Simulation summary

crystal; symmetry; functional; result
Al1 Mg30 O32 Zn1; P4/mmm; r2SCAN; "electrons per atom (filled shells, Zn 3d) 10; band centre from the Fermi level (filled shells, Zn 3d) -9.55 eV; electrons per atom (filled shells, Al 3p) 0.7; band centre from the Fermi level (filled shells, Al 3p) -9.29 eV; electrons per atom (filled shells, O 2p) 5.5; band centre from the Fermi level (filled shells, O 2p) -7.51 eV"
Ge4 Ta1 V1; C2/m; r2SCAN; "electrons per atom (filled shells, Ta 5d) 4.2; band centre from the Fermi level (filled shells, Ta 5d) -2.36 eV; electrons per atom (filled shells, V 3d) 4.1; band centre from the Fermi level (filled shells, V 3d) -1.38 eV; electrons per atom (filled shells, Ge 4s) 1.4; band centre from the Fermi level (filled shells, Ge 4s) -8.31 eV"
Ba1 F2 Mn1 O4 P1; P21/c; r2SCAN+U; "electrons per atom (filled shells, Ba 5p) 6.0; band centre from the valence band top (filled shells, Ba 5p) -10.60 eV; electrons per atom (filled shells, Mn 3d) 4.8; band centre from the valence band top (filled shells, Mn 3d) -3.63 eV; electrons per atom (filled shells, P 3p) 1.0; band centre from the valence band top (filled shells, P 3p) -5.40 eV"
FeSb(PO4)2; P21/m; r2SCAN+U+rVV10; "electrons per atom (filled shells, Fe 3d) 5.6; band centre from the valence band top (filled shells, Fe 3d) -6.31 eV; electrons per atom (filled shells, Sb 5s) 1.7; band centre from the valence band top (filled shells, Sb 5s) -5.61 eV; electrons per atom (filled shells, Sb 5p) 1.4; band centre from the valence band top (filled shells, Sb 5p) -4.33 eV"
C4H6MnO6; P212121; r2SCAN+U+rVV10; "electrons per atom (filled shells, O 2p) 4.8; band centre from the valence band top (filled shells, O 2p) -4.52 eV"
Pd1 Y6 Zn5; Immm; r2SCAN; "electrons per atom (filled shells, Y 4d) 2.4; band centre from the Fermi level (filled shells, Y 4d) -1.85 eV; electrons per atom (filled shells, Pd 4d) 9.3; band centre from the Fermi level (filled shells, Pd 4d) -3.38 eV; electrons per atom (filled shells, Zn 3d) 9.9; band centre from the Fermi level (filled shells, Zn 3d) -7.24 eV"
gadolinium disilicate; C2/m; r2SCAN; "electrons per atom (filled shells, O 2p) 5.1; band centre from the valence band top (filled shells, O 2p) -2.17 eV"
La2 Nb3 Si4; P21/c; r2SCAN; "electrons per atom (filled shells, Si 3p) 2.8; band centre from the Fermi level (filled shells, Si 3p) -2.75 eV"
At1 Cs1 F2 Tl2; P21/m; r2SCAN+rVV10; "electrons per atom (filled shells, At 6p) 5.3; band centre from the valence band top (filled shells, At 6p) -0.95 eV; electrons per atom (filled shells, F 2p) 5.7; band centre from the valence band top (filled shells, F 2p) -3.12 eV"
Au1 Lu1 Si1; P-6m2; r2SCAN; "electrons per atom (filled shells, Lu 5d) 2.3; band centre from the Fermi level (filled shells, Lu 5d) -3.79 eV; electrons per atom (filled shells, Lu 4f) 14; band centre from the Fermi level (filled shells, Lu 4f) -5.66 eV; electrons per atom (filled shells, Au 5d) 9.5; band centre from the Fermi level (filled shells, Au 5d) -6.30 eV"
ordered ZrBr1.5Cl1.5; Pm; r2SCAN+rVV10; "electrons per atom (filled shells, Zr 4d) 2.5; band centre from the valence band top (filled shells, Zr 4d) -4.32 eV; electrons per atom (filled shells, Br 4p) 5.3; band centre from the valence band top (filled shells, Br 4p) -4.66 eV; electrons per atom (filled shells, Cl 3p) 5.3; band centre from the valence band top (filled shells, Cl 3p) -5.47 eV"
Al3 In1 Sr2 Zn4; P-4m2; r2SCAN; "electrons per atom (filled shells, Al 3p) 3.1; band centre from the Fermi level (filled shells, Al 3p) -2.28 eV"
ilmenite-type lithium metaarsenate; -; r2SCAN; "electrons per atom (filled shells, As 4s) 0.7; band centre from the valence band top (filled shells, As 4s) -9.04 eV; electrons per atom (filled shells, As 4p) 1.2; band centre from the valence band top (filled shells, As 4p) -4.96 eV; electrons per atom (filled shells, O 2p) 5.0; band centre from the valence band top (filled shells, O 2p) -2.20 eV"
Ba1 Ge1 Sn3; Cm; r2SCAN; "electrons per atom (filled shells, Ba 5p) 6.0; band centre from the Fermi level (filled shells, Ba 5p) -14.50 eV; electrons per atom (filled shells, Sn 5s) 1.6; band centre from the Fermi level (filled shells, Sn 5s) -7.09 eV; electrons per atom (filled shells, Sn 5p) 2.7; band centre from the Fermi level (filled shells, Sn 5p) -3.08 eV"
RbCuCdSe2; Cmme; r2SCAN+rVV10; "electrons per atom (filled shells, Rb 4p) 6.0; band centre from the valence band top (filled shells, Rb 4p) -11.06 eV; electrons per atom (filled shells, Cu 3d) 9.8; band centre from the valence band top (filled shells, Cu 3d) -1.37 eV; electrons per atom (filled shells, Cd 4d) 10; band centre from the valence band top (filled shells, Cd 4d) -8.30 eV"
La1 Ni1 O6 Po1; C2; r2SCAN+U; "electrons per atom (filled shells, Po 6p) 1.3; band centre from the valence band top (filled shells, Po 6p) -5.00 eV; electrons per atom (filled shells, O 2p) 4.9; band centre from the valence band top (filled shells, O 2p) -2.52 eV"
C4H9CaCl2N3O11; P-1; r2SCAN+rVV10; "electrons per atom (filled shells, H 1s) 0.5; band centre from the valence band top (filled shells, H 1s) -7.06 eV; electrons per atom (filled shells, Cl 3p) 1.4; band centre from the valence band top (filled shells, Cl 3p) -8.32 eV"
N2 O1 Zr2; P1; r2SCAN; "electrons per atom (filled shells, Zr 4d) 1.9; band centre from the valence band top (filled shells, Zr 4d) -3.00 eV; electrons per atom (filled shells, O 2p) 5.0; band centre from the valence band top (filled shells, O 2p) -3.71 eV; electrons per atom (filled shells, N 2p) 4.2; band centre from the valence band top (filled shells, N 2p) -1.93 eV"
Lu5 Tl3; P63/mcm; r2SCAN; "electrons per atom (filled shells, Tl 6p) 2.6; band centre from the Fermi level (filled shells, Tl 6p) -1.65 eV"
C7H8ClNO6; P-1; r2SCAN+rVV10; "electrons per atom (filled shells, N 2p) 3.9; band centre from the valence band top (filled shells, N 2p) -7.40 eV; electrons per atom (filled shells, Cl 3p) 1.4; band centre from the valence band top (filled shells, Cl 3p) -7.60 eV"
Hf4SnAsN2; P-6m2; r2SCAN; "electrons per atom (filled shells, As 4s) 1.4; band centre from the Fermi level (filled shells, As 4s) -11.93 eV; electrons per atom (filled shells, As 4p) 3.7; band centre from the Fermi level (filled shells, As 4p) -3.76 eV; electrons per atom (filled shells, N 2p) 4.0; band centre from the Fermi level (filled shells, N 2p) -5.96 eV"
Ca1 In1 Y1; P3m1; r2SCAN; "electrons per atom (filled shells, Y 4d) 2.0; band centre from the Fermi level (filled shells, Y 4d) -1.38 eV; electrons per atom (filled shells, In 5s) 1.3; band centre from the Fermi level (filled shells, In 5s) -5.41 eV; electrons per atom (filled shells, In 5p) 3.1; band centre from the Fermi level (filled shells, In 5p) -1.29 eV"
Co2 Fe1 Ge1; P4/mmm; r2SCAN; "electrons per atom (filled shells, Co 3d) 7.9; band centre from the Fermi level (filled shells, Co 3d) -2.63 eV; electrons per atom (filled shells, Fe 3d) 6.6; band centre from the Fermi level (filled shells, Fe 3d) -3.68 eV; electrons per atom (filled shells, Ge 4s) 1.5; band centre from the Fermi level (filled shells, Ge 4s) -9.86 eV"
Ni2MnIn; Fm-3m; r2SCAN; "electrons per atom (filled shells, Ni 3d) 8.9; band centre from the Fermi level (filled shells, Ni 3d) -2.09 eV; electrons per atom (filled shells, Mn 3d) 5.6; band centre from the Fermi level (filled shells, Mn 3d) -3.05 eV; electrons per atom (filled shells, In 5s) 1.3; band centre from the Fermi level (filled shells, In 5s) -6.93 eV"
Ge3Se4; C2/m; r2SCAN; "electrons per atom (filled shells, Ge 4s) 1.7; band centre from the Fermi level (filled shells, Ge 4s) -7.57 eV; electrons per atom (filled shells, Ge 4p) 2.1; electrons per atom (filled shells, Se 4p) 4.3; band centre from the Fermi level (filled shells, Se 4p) -3.14 eV"
Cu2SeS; P-4m2; r2SCAN; "electrons per atom (filled shells, Cu 3d) 9.5; band centre from the Fermi level (filled shells, Cu 3d) -2.69 eV; electrons per atom (filled shells, Se 4p) 4.7; band centre from the Fermi level (filled shells, Se 4p) -3.22 eV; electrons per atom (filled shells, S 3p) 4.9; band centre from the Fermi level (filled shells, S 3p) -3.56 eV"
Al8 Cr4 Yb1; I4/mmm; r2SCAN; "electrons per atom (filled shells, Yb 5d) 2.2; band centre from the Fermi level (filled shells, Yb 5d) -2.99 eV; electrons per atom (filled shells, Yb 4f) 13.7; band centre from the Fermi level (filled shells, Yb 4f) -0.24 eV; electrons per atom (filled shells, Cr 3d) 5.1; band centre from the Fermi level (filled shells, Cr 3d) -2.35 eV"
Mo1 Pd2 Pt1; I4/mmm; r2SCAN; "electrons per atom (filled shells, Mo 4d) 5.1; band centre from the Fermi level (filled shells, Mo 4d) -2.97 eV; electrons per atom (filled shells, Pd 4d) 9.2; band centre from the Fermi level (filled shells, Pd 4d) -3.51 eV; electrons per atom (filled shells, Pt 5d) 8.9; band centre from the Fermi level (filled shells, Pt 5d) -3.79 eV"
Cs2 Sb1 Tl2; C2/c; r2SCAN+rVV10; "electrons per atom (filled shells, Cs 5p) 5.9; band centre from the Fermi level (filled shells, Cs 5p) -10.26 eV; electrons per atom (filled shells, Tl 6s) 1.7; band centre from the Fermi level (filled shells, Tl 6s) -6.12 eV; electrons per atom (filled shells, Tl 6p) 1.8; electrons per atom (filled shells, Sb 5s) 1.6"
RbFeRu2O8; C2/m; r2SCAN+U; "electrons per atom (filled shells, O 2p) 4.8; band centre from the valence band top (filled shells, O 2p) -4.30 eV"
Ge3 O1 Y5; P63/mcm; r2SCAN; "electrons per atom (filled shells, Y 4d) 1.9; band centre from the Fermi level (filled shells, Y 4d) -2.59 eV; electrons per atom (filled shells, Ge 4s) 1.3; band centre from the Fermi level (filled shells, Ge 4s) -8.49 eV; electrons per atom (filled shells, Ge 4p) 3.2; band centre from the Fermi level (filled shells, Ge 4p) -2.24 eV"
CaAu2F12; C2; r2SCAN+rVV10; "electrons per atom (filled shells, Au 5d) 7.9; band centre from the valence band top (filled shells, Au 5d) -5.20 eV; electrons per atom (filled shells, F 2p) 5.5; band centre from the valence band top (filled shells, F 2p) -2.35 eV"